Calculated properties

PbCdZn₂ in F4̄3m / DFT (r2SCAN) (remark: doubtful) / volume of the unit cell: 346.7 Å³ / number of atoms in the cell: 16 / volume per atom: 21.67 Å³
ThSr₂S₃ in P6₃/mmc / r2SCAN+rVV10 / cell volume V (Z = 2): 306.7 Å³
Cs₂GeF₆ in Fm3̄m / PET-MAD-S 1.6+D3(BJ) (machine-learned potential) / cell volume: 707.7 Å³ / number of formula units Z: 4
GaZn₂BaSi in I4mm / hybrid DFT (HSE06) / cell volume: 214.2 Å³ / number of atoms in the cell: 10
Ga₂InP₃ in P6₃mc / PET-OMAD-S (machine-learned potential) / cell volume V (Z = 2): 262.3 Å³
TiCu2Si in P4/mmm / DFT (PBEsol) / volume of the unit cell: 51.15 Å³ / number of atoms in the cell: 4 / volume per atom: 12.79 Å³
Co₃Ta in R3̄m / DFT (PBEsol) / unit-cell volume (hexagonal axes): 415.8 Å³ / number of atoms in the cell: 36
Ca3W2N6 in I4/mmm / PET-MAD-S 1.6 (machine-learned potential) / cell volume (22 atoms): 295.5 Å³